Ca5In2Ge [I4/mcm] by DFT (r2SCAN) => volume of the unit cell 992.6 Å³, number of formula units Z 4
Al5N2P2Sb [R3m] by DFT (r2SCAN) => volume of the unit cell (hexagonal axes) 520.4 Å³, number of formula units Z 3, volume per atom 17.35 Å³
Tl-2212 (Tl2Ba2CaCu2O8) by MS2 => cell volume 443.1 Å³, number of atoms in the cell 30, volume per atom 14.77 Å³
NiPt3Al8 [Pm-3m] by hybrid DFT (HSE06) => unit cell volume 199.2 Å³, number of atoms in the cell 12